Calculated properties

| compound | symmetry | functional | result |
|---|---|---|---|
| Y2GeBr2 | P-3m1 | r²SCAN+rVV10 | electron mass (in the ab plane) 0.25 m_e; electron mass (along c) 1.2 m_e |
| CsSc5S8 | C2/m | r2SCAN | electron mass (along b) 0.90 m_e; electron mass (at 2° from a) 1.2 m_e; electron mass (at 2° from the normal to the ab plane) 3.4 m_e |
| RbK5H6 | C2/m | r2SCAN | electron mass (at 15° from the normal to the ab plane) 0.50 m_e; electron mass (at 15° from a) 0.54 m_e; electron mass (along b) 0.57 m_e |
| KLu2CuS4 | Cmcm | r2SCAN | electron mass (along a) 0.29 m_e; electron mass (along b) 1.0 m_e; electron mass (along c) 2.9 m_e |
| CsReH2Cl8 | P-1 | r²SCAN+rVV10 | electron mass (at 12° from [10−1]) 4.6 m_e; electron mass (at 14° from the normal to the ac plane) 7.9 m_e |
| InAlTe3 | P21/c | r²SCAN+rVV10 | electron mass (at 13° from the normal to the bc plane) 0.41 m_e; electron mass (at 13° from c) 0.60 m_e; electron mass (along b) 0.66 m_e |
| AgCuMgF6 | P-31c | r2SCAN | electron mass (in the ab plane) 6.0 m_e |
| C8H7NS | P21 | r²SCAN+rVV10 | electron mass (along [101]) 1.9 m_e; electron mass (along b) 2.0 m_e; electron mass (at 19° from [10−1]) 5.7 m_e |
| Cs8AmO6 | R-3 | r²SCAN+rVV10 | electron mass (in the ab plane) 0.79 m_e; electron mass (along c) 0.49 m_e |
| MgGeBr4 | R-3m | r²SCAN+rVV10 | electron mass (in the ab plane) 0.30 m_e; electron mass (along c) 3.0 m_e |
| CsRbPuO3 | C2/c | r2SCAN | electron mass (at 10° from c) 4.6 m_e; electron mass (at 10° from the normal to the bc plane) 13 m_e |
| C19H13BrOS | P-1 | r²SCAN+rVV10 | electron mass (at 6° from [1−10]) 2.5 m_e; electron mass (at 12° from c) 8.4 m_e; electron mass (at 24° from [111]) 11 m_e |